Computed values

When HfO8TiZr2 (space group #21) is calculated with r²SCAN, the unit cell volume is 324.0 Å³, the number of formula units Z is 2 and the volume per atom is 13.50 Å³.
We ran PBE+U on F7Fe3Hg2O2 (space group #12) and found that its unit cell volume is 406.8 Å³ and its number of formula units Z is 2.
We ran r²SCAN+SOC on BaCaPt (space group #129) and found that its unit cell volume (Z = 2) is 186.7 Å³.
We ran r²SCAN0 on B1 BaO and found that its unit cell volume (8 atoms) is 168.2 Å³.
When CrSbSr (space group #129) is calculated with HSE06, the unit cell volume is 167.6 Å³ and the number of formula units Z is 2.
When ordered Ga0.75Al0.25P (space group #156) is calculated with rSCAN, the unit cell volume (8 atoms) is 164.2 Å³.
When S8Ta3Ti (space group #10) is calculated with vdW-DF-cx, the unit cell volume (12 atoms) is 224.3 Å³.
When Al3GaP4 (space group #215) is calculated with PBEsol, the unit cell volume is 164.4 Å³ and the number of formula units Z is 1.
We ran SevenNet-l3i5 (machine-learned potential) on CdPb4S4Se (space group #160) and found that its unit cell volume (hexagonal axes, Z = 3) is 791.1 Å³ and its volume per atom is 26.37 Å³.
We ran PBEsol on Cu3MgO4 (space group #65) (remark: doubtful) and found that its unit cell volume (Z = 2) is 152.0 Å³.
We ran r²SCAN+rVV10 on InSn2Br5 (space group I4/mcm) and found that its unit cell volume is 974.4 Å³ and its number of atoms in the cell is 32.
When BaO7Si2Zr (space group #74) is calculated with PBEsol, the unit cell volume is 472.4 Å³ and the number of formula units Z is 4.